r²SCAN+rVV10 run on α-Al (100) deposited on orthorhombic ScSi (010) finished: separation work = 1.80 J/m², shortest nearest-neighbour distance across the interface = 2.62 Å, Φ(Al) − Φ(ScSi) = 1.71 eV
r²SCAN+rVV10 run on R-3m RbTbSe2(0001) on P63/mmc MoTe2(0001), fit 2 finished: separation work = 0.268 J/m², shortest nearest-neighbour distance across the interface = 3.62 Å, interfacial dipole energy = -2.67 eV
r²SCAN+rVV10 run on TiN (001)/WSi-ended W5Si3 (110) interface finished: ideal work of separation (W_sep) = 2.60 J/m², interfacial work of adhesion (bounded above by 2γ of the metal) = 2.60 J/m², equilibrium contact angle = 63 degrees, vertical distance across the interface = 2.09 Å
r²SCAN+rVV10 run on cubic TiN (100) deposited on cubic AlSb (110) (remark: this method failed a lab check: work of separation) finished: separation work = 0.72 J/m²
r²SCAN+rVV10 run on Pm-3m LaSn3(100) on P63/mmc Tb(10-11) finished: separation work = 2.75 J/m², shortest nearest-neighbour distance across the interface = 3.04 Å, Φ(LaSn3) − Φ(Tb) = 1.25 eV
r²SCAN+rVV10 run on tetragonal Hf2Ge (101) deposited on monoclinic TaAs2 (10-1) finished: separation work = 2.71 J/m², shortest nearest-neighbour distance across the interface = 2.59 Å, Φ(Hf2Ge) − Φ(TaAs2) = -1.43 eV
r²SCAN+rVV10 run on cubic BaO (100) deposited on cubic Si (110), coincidence cell 3 finished: separation work = 0.988 J/m², shortest nearest-neighbour distance across the interface = 1.63 Å, interfacial dipole energy = -3.09 eV
r²SCAN+rVV10 run on cubic ZrO2 (111) deposited on marcasite-type OsSb2 (110) finished: separation work = 0.54 J/m², shortest nearest-neighbour distance across the interface = 2.10 Å, interfacial dipole energy = -0.05 eV
r²SCAN+rVV10 run on Bi (0001)/Al-ended Nb2AlC (0001) interface finished: ideal work of separation (W_sep) = 1.09 J/m², interfacial work of adhesion (bounded above by 2γ of the metal) = 0.622 J/m², equilibrium contact angle = 0 degrees, vertical distance across the interface = 2.46 Å
r²SCAN+rVV10 run on rhombohedral RbSmSe2 (10-14) deposited on hexagonal BeO (11-20) finished: separation work = 0.409 J/m², shortest nearest-neighbour distance across the interface = 2.51 Å, interfacial dipole energy = -0.280 eV
r²SCAN+rVV10 run on In(101) on MoC(10−10) (tungsten carbide structure) finished: ideal work of separation (W_sep) = 2.08 J/m², interfacial work of adhesion (bounded above by 2γ of the metal) = 1.03 J/m², equilibrium contact angle = 0 degrees, vertical distance across the interface = 2.14 Å
r²SCAN+rVV10 run on I-42d CdSnAs2(110) on F-43m BN(110) finished: separation work = 0.478 J/m², shortest nearest-neighbour distance across the interface = 2.19 Å, interfacial dipole energy = -0.614 eV
r²SCAN+rVV10 run on rhombohedral LiRhO2 (10-14) deposited on tetragonal InGaAs2 (001) [zincblende (100)] finished: separation work = 1.37 J/m², shortest nearest-neighbour distance across the interface = 1.92 Å, interfacial dipole energy = -0.76 eV
r²SCAN+rVV10 run on cubic PtSn2 (111) deposited on rhombohedral Ca2AsI (0001) (remark: this method failed a lab check: work of separation) finished: separation work = 0.222 J/m²
r²SCAN+rVV10 run on rhombohedral AlF3 (0001) deposited on tetragonal CdAs2 (100) finished: separation work = 0.674 J/m², shortest nearest-neighbour distance across the interface = 2.21 Å, interfacial dipole energy = 3.00 eV
r²SCAN+rVV10 run on Pt(001) on Al2O3(01−12) (corundum structure) (remark: this method failed a lab check: a work of adhesion's change between two substrates) finished: ideal work of separation (W_sep) = 1.47 J/m², interfacial work of adhesion (bounded above by 2γ of the metal) = 1.47 J/m², equilibrium contact angle = 114 degrees; vs measured: Pt on Al2O3: work of adhesion = 1.817 J/m² (solid metal, grain boundary groove)
r²SCAN+rVV10 run on Pm-3m ErMg(111) on R-3 In6WO12(0001) (remark: this method failed a lab check: work of separation) finished: separation work = 3.04 J/m²
r²SCAN+rVV10 run on cubic BeS (110) deposited on tetragonal AlInP2 (100) [zincblende (110)] finished: separation work = 0.334 J/m², shortest nearest-neighbour distance across the interface = 2.16 Å, interfacial dipole energy = -0.390 eV
r²SCAN+rVV10 run on cubic ScPt (111) deposited on TiSi2 (001) [Fddd] finished: separation work = 3.34 J/m², shortest nearest-neighbour distance across the interface = 2.33 Å, Φ(ScPt) − Φ(TiSi2) = 0.691 eV
r²SCAN+rVV10 run on cubic V3Ge (100) deposited on cubic AlSb (110) (remark: this method failed a lab check: work of separation) finished: separation work = 2.15 J/m²
r²SCAN+rVV10 run on rhombohedral AlF3 (10-11) deposited on tetragonal TeO2 (101), coincidence cell 2 finished: separation work = 0.936 J/m², shortest nearest-neighbour distance across the interface = 1.82 Å, interfacial dipole energy = 3.48 eV
r²SCAN+rVV10 run on rhombohedral Ni3Se2 (11-20) deposited on rhombohedral ScAlCO (01-12), coincidence cell 2 (remark: this method failed a lab check: work of separation) finished: separation work = 1.37 J/m²
r²SCAN+rVV10 run on rhombohedral Ga2O3 (10-11) deposited on rhombohedral BaGeF6 (01-12) finished: separation work = 0.648 J/m², shortest nearest-neighbour distance across the interface = 1.97 Å, interfacial dipole energy = 0.763 eV
r²SCAN+rVV10 run on orthorhombic SrNbO3 (010) deposited on body-centered tetragonal In (101) finished: separation work = 1.13 J/m², shortest nearest-neighbour distance across the interface = 3.42 Å, Φ(SrNbO3) − Φ(In) = -1.60 eV
r²SCAN+rVV10 run on cubic Fe (100) deposited on tetragonal SrS2 (112) (remark: this method failed a lab check: work of separation) finished: separation work = 2.38 J/m²
r²SCAN+rVV10 run on hcp Os (0001) deposited on tetragonal MoO2 (101) finished: separation work = 3.55 J/m², shortest nearest-neighbour distance across the interface = 2.02 Å
r²SCAN+rVV10 run on Re(0001) on TaN-ended Ta2N(10−11) (ε-Fe2N structure) finished: ideal work of separation (W_sep) = 3.59 J/m², interfacial work of adhesion (bounded above by 2γ of the metal) = 3.59 J/m², equilibrium contact angle = 83.2 degrees, vertical distance across the interface = 2.11 Å
r²SCAN+rVV10 run on Ni (111)/Sc2Si2O7 (110) interface (remark: this method failed a lab check: a work of adhesion's change between two substrates) finished: ideal work of separation (W_sep) = 1.06 J/m², interfacial work of adhesion (bounded above by 2γ of the metal) = 1.06 J/m², equilibrium contact angle = 125 degrees
r²SCAN+rVV10 run on Ir (111)/WSi2 (110) interface (remark: this method failed its lab check) finished: ideal work of separation (W_sep) = 5.20 J/m², interfacial work of adhesion (bounded above by 2γ of the metal) = 5.20 J/m², equilibrium contact angle = 38 degrees
r²SCAN+rVV10 run on orthorhombic CaAg (111) deposited on cubic InAs (110) (remark: this method failed a lab check: work of separation) finished: separation work = 1.37 J/m²
r²SCAN+rVV10 run on rock-salt LiF (100) deposited on tetragonal Ga2AsP (100) [zincblende (110)], coincidence cell 2 finished: separation work = 0.190 J/m², shortest nearest-neighbour distance across the interface = 2.18 Å, interfacial dipole energy = -1.87 eV
r²SCAN+rVV10 run on cubic ScSe (100) deposited on orthorhombic BaSiN2 (010) (remark: this method failed a lab check: work of separation) finished: separation work = 0.431 J/m²